First-principles data

| formula | space group | method | remark | result | observed |
|---|---|---|---|---|---|
| Ni2Pt3 | Cmmm | r2SCAN | - | D_calc 17.11 g/cm³; formation energy with respect to competing phases 28 meV per atom; crystal binding energy relative to isolated atoms 5.37 eV per atom; Fermi-level density of states 1.15 per eV per atom | - |
| NbCo3NiAg | Cc, #9 | PBEsol | - | D_calc 9.904 g/cm³; ⟨d_NN⟩ 2.467 angstrom; cell length a 8.114 angstrom; length of lattice vector b 4.716 angstrom; unit-cell edge length c 8.130 angstrom; β angle of the conventional unit cell 109.9 degrees | - |
| WFe2Ni | P4/mmm | r2SCAN | - | D_calc 12.4 g/cm³ | - |
| InSbSiSe5 | P2_1/c, #14 | r²SCAN+rVV10 | - | D_calc 4.83 g/cm³; formation energy with respect to competing phases 7 meV per atom; crystal binding energy relative to isolated atoms 3.46 eV per atom | - |
| TaCo6Ti5 | Cmmm, #65 | r2SCAN | - | D_calc 7.919 g/cm³; ⟨d_NN⟩ 2.588 angstrom; cell length a 4.243 angstrom; length of lattice vector b 12.73 angstrom; unit-cell edge length c 6.008 angstrom; mean distance between the tantalum site and the 14 closest atoms 2.781 angstrom | - |
| amorphous Al60Si40 oxynitride with 31% N | - | r²SCAN+rVV10 | a learned potential made the glass | material density 3.01 g/cm³ | - |
| barium monoferrite | Cc, #9 | r²SCAN+U | - | D_calc 5.07 g/cm³; formation energy with respect to competing phases 146 meV per atom | BaFe2O4 (hexagonal, P63/mmc): density = 4.78 g/cm³ (298 K, X-ray) |
| In4Bi3 | P2_1/m, #11 | r²SCAN+rVV10 | - | D_calc 8.91 g/cm³; crystal binding energy relative to isolated atoms 2.61 eV per atom; Fermi-level density of states 0.39 per eV per atom | - |
| La11CoNiSb10Te | P1 | r2SCAN | - | D_calc 6.34 g/cm³; crystal binding energy relative to isolated atoms 4.74 eV per atom; Fermi-level density of states 0.26 per eV per atom | - |
| Ag2ZnSnSe2S2 | C2, #5 | r²SCAN+rVV10 | - | D_calc 5.34 g/cm³; formation energy with respect to competing phases 24 meV per atom; crystal binding energy relative to isolated atoms 3.31 eV per atom | - |
| ordered Hf0.5Zr0.5Ge | R-3m, #166 | r2SCAN | - | D_calc 8.543 g/cm³; ⟨d_NN⟩ 2.716 angstrom; cell length a 3.851 angstrom; unit-cell edge length c 18.84 angstrom; mean distance between the zirconium site and the 6 closest atoms 2.733 angstrom | - |
| spinel CdIn2O4 | Fd-3m | r²SCAN+rVV10 | - | D_calc 6.99 g/cm³; formation energy with respect to competing phases -7 meV per atom; crystal binding energy relative to isolated atoms 4.32 eV per atom | density = 6.92 g/cm³ (spinel, powder) |
| amorphous Zr0.52Ba0.33Hf0.15O1.67 | - | r²SCAN+rVV10 | a learned potential made the glass | material density 5.85 g/cm³ | - |
| Mg2Ru3O8 | C2/m | r2SCAN | - | D_calc 5.63 g/cm³; formation energy with respect to competing phases 103 meV per atom; crystal binding energy relative to isolated atoms 5.10 eV per atom; Fermi-level density of states 0.15 per eV per atom | - |
| SrSb2O4 | C2/m, #12 | r²SCAN+rVV10 | - | D_calc 5.21 g/cm³; formation energy with respect to competing phases 2 meV per atom; crystal binding energy relative to isolated atoms 4.73 eV per atom | - |
| AgSn4 | Ccce | r2SCAN | - | D_calc 7.516 g/cm³; ⟨d_NN⟩ 2.909 angstrom; cell length a 6.467 angstrom; length of lattice vector b 12.28 angstrom; unit-cell edge length c 6.484 angstrom; mean distance between the silver site and the 8 closest atoms 2.910 angstrom | - |